When PdAuSn₈ in C222, no. 21 is calculated with MACE-MPA-0 (machine-learned potential), the volume of the unit cell is 507.9 Å³ and the number of atoms in the cell is 20.
When Cd₂Hg₃SSe₄ in R3m, no. 160 is calculated with Hartree-Fock+SOC, the volume of the unit cell (hexagonal axes) is 911.7 Å³ and the number of formula units Z is 3.
When Cu₂AuAsSe₄ in I-42m, no. 121 is calculated with LDA, the volume of the unit cell is 359.2 Å³ and the number of formula units Z is 2.
When ordered In₀.₅Ga₀.₁₂₅Al₀.₃₇₅Sb in I-4m2, no. 119 is calculated with PET-MAD-S 1.6+D3(BJ) (machine-learned potential), the volume of the unit cell (32 atoms) is 1009 Å³.
We ran PET-OMAD-S (machine-learned potential) on TiGeO₄ in Cmmm, no. 65 and found that its volume of the unit cell (12 atoms) is 118.7 Å³ and its volume per atom is 9.893 Å³.
We ran PET-MAD-S 1.6 (machine-learned potential) on HgZnS2 in Cm and found that its volume of the unit cell is 361.2 Å³, its number of formula units Z is 4 and its volume per atom is 22.58 Å³.
We ran r2SCAN on ZnPd₂Al₄ in Cmmm, no. 65 and found that its volume of the unit cell is 217.4 Å³ and its number of atoms in the cell is 14.
When rock-salt InN is calculated with HSE06, the volume of the unit cell (Z = 4) is 99.79 Å³ and the volume per atom is 12.47 Å³.
When fingerite (Cu₁₁V₆O₂₆) is calculated with r²SCAN+U, the volume of the unit cell (43 atoms) is 493.2 Å³.
We ran r2SCAN on Mn₅Ga₂N in Cmmm, no. 65 and found that its volume of the unit cell is 413.8 Å³ and its number of atoms in the cell is 32.
When CsSrLaF₆ in I4mm, no. 107 is calculated with PBE0, the volume of the unit cell is 343.1 Å³ and the number of formula units Z is 2.
We ran r2SCAN on FeNi₃ in P6₃/mmc, no. 194 and found that its volume of the unit cell is 86.64 Å³ and its number of atoms in the cell is 8.
When Zr4PdAu in P4/mmm is calculated with r2SCAN, the volume of the unit cell (Z = 1) is 123.5 Å³ and the volume per atom is 20.59 Å³.
When C₅H₄NBr₃ in C2/m, no. 12 is calculated with r²SCAN+rVV10, the volume of the unit cell is 811.2 Å³ and the number of atoms in the cell is 52.
We ran SCAN+rVV10 on VWSe2Te2 in P3m1 and found that its volume of the unit cell is 137.5 Å³, its number of atoms in the cell is 6 and its volume per atom is 22.91 Å³.
We ran r2SCAN on BiMg2O2(AsO4) in Pnma and found that its volume of the unit cell (Z = 4) is 521.2 Å³.
When Ag₂Ga in Cmcm, no. 63 is calculated with r2SCAN, the volume of the unit cell (12 atoms) is 202.8 Å³.
We ran r2SCAN on V5RhIn2 in P-4m2 and found that its volume of the unit cell (8 atoms) is 120.3 Å³.
When NaBC in P6₃/mmc, no. 194 is calculated with LAK, the volume of the unit cell is 56.36 Å³ and the number of atoms in the cell is 6.
We ran r2SCAN on Nb3Ge2 in P4/mbm and found that its volume of the unit cell (Z = 2) is 167.4 Å³ and its volume per atom is 16.74 Å³.
When Ag₃BiSe₄ in I-42m, no. 121 is calculated with PBEsol, the volume of the unit cell is 437.3 Å³ and the number of formula units Z is 2.
When In3GaN4 in P3m1 is calculated with PET-OMat-S (machine-learned potential), the volume of the unit cell is 120.2 Å³ and the number of atoms in the cell is 8.
We ran r2SCAN on PmSmF₆ in P321, no. 150 and found that its volume of the unit cell is 296.9 Å³, its number of atoms in the cell is 24 and its volume per atom is 12.37 Å³.
We ran PBEsol on Sr₂Mn₂ZnBi₃ in I4mm, no. 107 and found that its volume of the unit cell (16 atoms) is 438.8 Å³.
We ran r²SCAN+U on Na3Fe2PdO6 in C2/m and found that its volume of the unit cell (Z = 2) is 261.1 Å³ and its volume per atom is 10.88 Å³.
We ran PBE on Pt₂AuSn in Fm-3m, no. 225 and found that its volume of the unit cell is 281.4 Å³ and its number of atoms in the cell is 16.
When AgPt₃F₁₈ in R-3, no. 148 is calculated with r2SCAN, the volume of the unit cell (hexagonal axes) is 1258 Å³ and the number of atoms in the cell is 66.
When CuAg₂SbTe₄ in Cmmm, no. 65 is calculated with HSE06, the volume of the unit cell is 399.5 Å³, the number of atoms in the cell is 16 and the volume per atom is 24.97 Å³.
We ran PBEsol+D3 on ZnGeAs2 in P-4m2 and found that its volume of the unit cell (Z = 1) is 87.53 Å³.
When Y₂Sc₅GaN₈ in C222, no. 21 is calculated with LDA, the volume of the unit cell is 370.4 Å³ and the number of formula units Z is 2.
When SnBi₂Sb₂ in P-3m1, no. 164 is calculated with r2SCAN, the volume of the unit cell is 496.2 Å³ and the number of atoms in the cell is 15.
We ran rVV10 on ZrTiS6 in Pm and found that its volume of the unit cell (8 atoms) is 162.4 Å³.